Computed values

Crystal, Space group, Method, Magnetic moment per atom [μ_B/atom]
Sr(OH)2, P-3m1, r²SCAN+rVV10, 0.0